DFT (r2SCAN) gives Gd3Si5 on top of silicon(001), with interfacial N a specific interface energy γi of 0.66 J m-2.
HSE06 + spin-orbit coupling predicts that holes in the valence band of TiCaTeO6 (#163) (remark: The holes are so heavy that they may hop rather than move in bands, which the calculation assumes) has a Seebeck coefficient α for a doping density of 1e+18/cm³ at 600 K of 856 uV/K, a Seebeck coefficient α for a doping density of 1e+19/cm³ at 600 K of 657 uV/K, a Seebeck coefficient α for a doping density of 1e+20/cm³ at 600 K of 459 uV/K and a Seebeck coefficient α for a doping density of 1e+21/cm³ at 600 K of 259 uV/K.
r²SCAN+rVV10 predicts that amorphous Si0.588C0.3N0.113:H (20 at.% H, 2.369 g/cc) (remark: a learned potential made the glass) has an E of 150.332 GPa, an average bond distance of 1.975 angstrom, a formation energy E_f of -0.024 eV/atom and a hydrostatic stress (compression positive) of -3.489 GPa.
r²SCAN+rVV10 with HSE06 band edges gives silicon(100) deposited on Sr2ZnN2(001) a ΔEv (film relative to the substrate) of 0.148 eV and a ΔEc (film relative to the substrate) of -0.357 eV.
DFT (r2SCAN) gives Cd2Cu2Ba2S5(0 0 1) surface (#12) (outermost layer a half layer of S, subsurface S and Ba, from the bulk band edges) a surface ionization potential (IP) of 5.48 eV.
DFT (r2SCAN) gives AuAgSe (#63) a density of 8.92 g cm⁻³, a decomposition energy (negative if stable) of 22 meV atom⁻¹ and an E_coh of 3.05 eV/atom.
hybrid DFT (HSE06) predicts that Rh_Zr^{0} in RhMoZrHf (#216) (32-atom cell, from the pure elements) (remark: doubtful: it includes the strain energy of another functional's geometry) has a ΔEf of 0.94 eV.
DFT (r2SCAN) predicts that Sr4Ba3O7 (#71) has a F_vib including zero-point energy at 50 K of 35 meV atom⁻¹, a F_vib including zero-point energy at 100 K of 31 meV atom⁻¹, a F_vib including zero-point energy at 200 K of 14 meV atom⁻¹, a F_vib including zero-point energy at 298 K of -14 meV atom⁻¹, a F_vib including zero-point energy at 600 K of -142 meV atom⁻¹ and a F_vib including zero-point energy at 1000 K of -371 meV atom⁻¹.
DFT (r2SCAN) predicts that RhNiMg (#74) has an absorption cross section per unit volume of a small sphere in water from 400 to 700 nm of 17 μm²/μm³ and an absorption cross section per unit volume of a small sphere in water from 700 to 1350 nm of 3.4 μm²/μm³.
r²SCAN with HSE06 band edges gives V_Y in ScYO2Se (#11) (remark: further charges may be stable) a zero-phonon line for electron capture in charge state -2 of 2.31 eV, an E_rel (e⁻ capture at q = -2) of 0.70 eV, a mean phonon energy of the q → q − 1 electron-capture transition with q = -2 of 28 meV, a lower-bound Huang-Rhys factor for capture of an electron by the defect with charge -2 of 24.8, a classical barrier for nonradiative electron capture in the -2 charge state of 0.94 eV and an emission peak energy for radiative electron capture in charge state -2 of 1.62 eV.
r²SCAN+U and HSE06 predicts that ScFeSr3O6 (#167) has a clamped-ion dielectric permittivity ε(∞) of 3.90, a lattice contribution to the static dielectric constant of 14.2, a refr. index of 1.98, a birefringence magnitude of 0.135, a sub-bandgap reflectance of 0.107 and an electronic polarizability αe of 17.7 Å³ per formula unit.
r²SCAN+U predicts that TiMnO4 (#13) has a magnitude of the Ti quadrupole coupling constant of 18.4 MHz and a highest nuclear quadrupole resonance frequency of titanium of 3.56 MHz.